Calculated properties

Formula, Space group, Theory, Remark, Result
Ni2PbCl6, "P-31m, No. 162", MACE-MPA-0 (machine-learned potential), -, cell volume V (9 atoms) 217.1 Å³; volume per atom 24.12 Å³
Al4Se3S, "P3m1, No. 156", PBE+D3(BJ), doubtful, cell volume V 189.9 Å³; number of formula units Z 1
Ca2HfZrP4, P2/m, MS-PBEl, -, cell volume V (8 atoms) 171.7 Å³
C15 Bi2K, -, PET-OMat-S (machine-learned potential), -, cell volume V (24 atoms) 883.6 Å³
AlGaB2N4, "P3m1, No. 156", PBE+D3(BJ), -, cell volume V 81.20 Å³; number of formula units Z 1
TaCrNi6, Pmm2, PET-OMat-S (machine-learned potential), -, cell volume V (8 atoms) 92.87 Å³
VPtSi, "F-43m, No. 216", PET-OMat-S (machine-learned potential), -, cell volume V 190.6 Å³; number of formula units Z 4; volume per atom 15.88 Å³
PbMg2SiP4, "I-4, No. 82", rVV10, -, cell volume V (16 atoms) 386.7 Å³
SnZr3, "Pm-3m, No. 221", r2SCAN, -, cell volume V (4 atoms) 89.20 Å³
3R-zirconium dichloride, -, LAK, -, "cell volume V (hexagonal axes, Z = 3) 202.4 Å³"
RuNbO4, "P2_1/c, No. 14", PBE, -, cell volume V (12 atoms) 124.4 Å³
Hg2AgYCa2O6, "P2_1/m, No. 11", r²SCAN+rVV10, -, cell volume V 389.5 Å³; number of atoms in the cell 24
ZnPt4, "I4/m, No. 87", PBEsol, -, cell volume V 147.2 Å³; number of formula units Z 2
HfSnPtTe6, P3m1, rev-vdW-DF2, -, cell volume V (Z = 1) 262.7 Å³
Pd2CaGe2, "P4/nmm, No. 129", r2SCAN, -, cell volume V (10 atoms) 187.8 Å³
PuScCaO6, "P-31c, No. 163", r2SCAN, -, cell volume V 251.6 Å³; number of atoms in the cell 18
Sr4BaS5, I4/mmm, WC, -, cell volume V (20 atoms) 560.3 Å³
LiBeH6B, "C2, No. 5", r2SCAN, -, cell volume V 193.9 Å³; number of atoms in the cell 18
Al3PAs2, Imm2, LDA, -, cell volume V 258.9 Å³; number of atoms in the cell 12
FeCaPoO6, "P-31c, No. 163", r²SCAN+U, -, cell volume V (18 atoms) 240.7 Å³; volume per atom 13.37 Å³
NiCoFe2, "P2/m, No. 10", PBEsol, -, cell volume V 42.99 Å³; number of atoms in the cell 4
In3P2As, "P3m1, No. 156", AM05, -, cell volume V 158.7 Å³; number of formula units Z 1; volume per atom 26.45 Å³
Sn2Co2LaB, "P4/mmm, No. 123", r2SCAN, -, cell volume V 107.3 Å³; number of formula units Z 1; volume per atom 17.89 Å³
InKP2S7, "C2, No. 5", PBEsol, -, cell volume V (Z = 2) 544.6 Å³; volume per atom 24.75 Å³
CoMg2Se3, "Cm, No. 8", r²SCAN+rVV10, -, cell volume V (144 atoms) 2952 Å³
ZrSc3N3, "Cm, No. 8", PBEsol, -, cell volume V 183.3 Å³; number of formula units Z 2
orthorhombic aluminum tungstate, -, r2SCAN, -, cell volume V (Z = 4) 1048 Å³
Tm4B6O15, "C2/c, No. 15", r2SCAN, -, cell volume V (100 atoms) 919.0 Å³
TaMo2O8, C2/m, MACE-MPA-0 (machine-learned potential), -, cell volume V 362.8 Å³; number of atoms in the cell 22
InBiS3, "Cmc2_1, No. 36", SCAN+rVV10, -, cell volume V 531.8 Å³; number of formula units Z 4
ZnGaAlS4, I-4, HSE06, -, cell volume V 296.7 Å³; number of formula units Z 2; volume per atom 21.19 Å³
ScHgCsTe3, "Cmcm, No. 63", r2SCAN, -, cell volume V 865.7 Å³; number of formula units Z 4; volume per atom 36.07 Å³